Simulation summary

DFT-r2SCAN gives Sc$_2$Bi in I4/mmm, #139 a M$_{tot}$ of 1.66 μB per formula unit.
DFT-r2SCAN predicts that Ac$_4$Ir$_6$O$_{19}$ in I23, #197 has a magnetic moment of 0.00 μB/formula unit.
DFT-HSE06 predicts that Cs5BiSnTe3 in P1 has a magnetic moment of 0.00 μB/formula unit.
r2SCAN+rVV10 gives GaSiTe in R$\bar{3}$m, #166 a magnetic moment per formula unit of 0.00 μB.
r2SCAN+rVV10 gives NaCuZrSe$_3$ in Pnma, #62 a magnetic moment per formula unit of 0.00 μB.
DFT-r2SCAN gives NaCuZnF6 in P-31c a total magnetic moment of 2.00 μB/formula unit.
DFT-r2SCAN gives LaPt2SnSi in P4/nmm a magnetic moment per formula unit of 0.00 μB.
DFT-r2SCAN gives Mg$_2$ZnGa$_2$ in I4/mmm, #139 a total magnetic moment of 0.00 μB/formula unit.
DFT-r2SCAN gives LuHfC$_2$ in R$\bar{3}$m, #166 a magnetic moment of 0.00 μB/formula unit.
HSEsol gives CsLuSiS$_4$ in P2$_1$/c, #14 a net magnetic moment of 0.00 μB/formula unit.
rVV10 gives LuFeC$_2$ in P4/nmm, #129 (remark: another spin order may be lower) a total magnetic moment per formula unit of 0.90 Bohr magnetons.
r2SCAN+U gives Na$_2$Ca$_6$Mn$_8$Si$_{15}$H$_3$O$_{42}$(BO$_3$) in P1, #1 a total magnetic moment of 0.00 μB/formula unit.
r2SCAN+U gives LaBi4Fe5O15 in P1 a net moment of 0.00 μB/formula unit.
DFT (LDA) gives MnS$_6$F$_2$ in C2/m, #12 (remark: other calculations of this phase find no net moment) a total spin moment of 5.00 μB per formula unit.
DFT-r2SCAN predicts that rock salt europium sulfide in Fm$\bar{3}$m, #225 has a total magnetic moment per formula unit of 7.0 Bohr magnetons.
DFT-PBE gives K2Cd2O3 in P21/c a net magnetic moment of 0.00 μB per formula unit.